Simulation summary

| Crystal | Space group | System | Functional | Remark | Result |
|---|---|---|---|---|---|
| Y2Rh4Ga3 | Cmce | - | DFT (r2SCAN) | - | C_abs/V of a small sphere in water (400–700 nm) 15 μm²/μm³; C_abs/V of a small sphere in water (700–1350 nm) 4.5 μm²/μm³ |
| SrH2PbO2BrCl | Cm | +3% uniaxial strain along [100], other dimensions held | DFT (LDA) | - | calculated minimum direct band gap 3.057 eV |
| body-centered tetragonal In(110) contact to trirutile MgSb2O6(100), fit 2 | - | - | r²SCAN+rVV10 with HSE06 band edges | this method failed a lab check: a barrier's change between two metals on one substrate | n-type Schottky barrier height 0.0730 eV; p-type Schottky barrier height 3.20 eV |
| Ni2ScTaO6 | R3 | - | r²SCAN+U | - | m*_DOS (electrons) 9.1 m_0; Nc at 300 K 6.9e+20 cm⁻³; splitting between the lowest CB and the next like-spin CB 0.04 eV; energy separation to the opposite-spin conduction band minimum 0.30 eV; hole mass 3.7 m_0; hole DOS effective mass 10 m_0 |
| TaFe4Zn | F-43m | - | DFT (r2SCAN) | - | G 96.6 GPa; Young's modulus of elasticity 245 GPa; Poisson's ratio σ 0.27; mass density 10.2 g/cc; bulk modulus under hydrostatic loading 178 GPa; elastic anisotropy index Aᵁ 0.15 |
| Rb2TlTb3S6 | C2/m | at 0.5 GPa | DFT (PBEsol) | - | net magnetization 1.50 μ_B/atom |
| C15H15N3O5S | P-1 | - | r²SCAN+rVV10 | - | hull distance 191 meV per atom; cohesive energy (E_coh) 4.99 eV atom⁻¹; mass density 1.59 g/cc |
| Pd6BAs2 | P21/c | - | DFT (r2SCAN) | - | E_form -0.26 eV atom⁻¹ |
| HgSn3Te3Se | Amm2 | on the lattice of PbSn3Te3Se | DFT (r2SCAN) | - | wavenumber of the lowest-lying optical phonon at the Brillouin zone centre (negative if imaginary) -64.02 cm^-1 |
| 1L-GeI2/1L-MgAl2S4 | - | - | r²SCAN+rVV10 with HSE06 band edges | - | electron barrier from MgAl2S4 into GeI2 -0.658 eV |
| Ti3Pt2Ga | P4/mmm | - | DFT (r2SCAN) | - | resistivity × MFP, worst axis 27.3 ×10⁻¹⁶ Ω m² |
| Ca2Ni3ZnSi4 | P-4m2 | - | DFT (r2SCAN) | - | avg. Bader vol. (Ca) 12.5 Å3; avg. Bader vol. (Ni) 15.7 Å3; avg. Bader vol. (Zn) 14.4 Å3; avg. Bader vol. (Si) 17.0 Å3 |
| Sr2IrSn6 | Amm2 | - | DFT (r2SCAN) | - | D(EF) 0.50 per eV per atom |
| YMnF7 | P21/c | - | r²SCAN+U shifted to the HSE06 gap | - | refractive index at 15° from [001] at a wavelength of 589 nm 1.62; refractive index for 589 nm light polarised parallel to the b-axis 1.62; real part of the refractive index at 589 nm with the electric field 13° off the a axis 1.64 |
| WTeSe | C2/m | at 300 K | r²SCAN+rVV10 | metallic, and in good metals electrons carry most of the heat; the lattice part leaves out scattering by electrons, so may be too high | lattice contribution to the thermal conductivity 9.3 W/(m K); monoisotopic lattice thermal conductivity 9.5 W/(m K); lattice thermal conductivity κL for 100 nm grains 5.5 W/(m K); phononic thermal diffusivity 5.7 mm²/s; ρc_v 1.64 MJ/(m³ K); mode-heat-capacity-weighted average anharmonic linewidth as a percentage of frequency 0.65 |
| Ca2TeO5 | C2/c | - | DFT (r2SCAN) | - | dimensionless Fröhlich coupling strength for electrons 2.17; electron polaron binding energy Ep 149 meV; electron polaron effective mass 0.86 m_0; hole Fröhlich coupling constant 4.13; polaron binding energy Ep (holes) 295 meV; average longitudinal optical (LO) phonon energy 67 meV |